Crystal	Symmetry	Theory	Result
hexagonal Nb3AlO6	P6322	HSE06	calculated lowest direct bandgap 2.35 eV; crystallographic density Dx 6.15 g cm⁻³; signed distance to the hull of all other phases (positive above) 59 meV atom⁻¹
hexagonal TiH2Cl3	P63/mmc	HSE06	calculated lowest direct bandgap 2.53 eV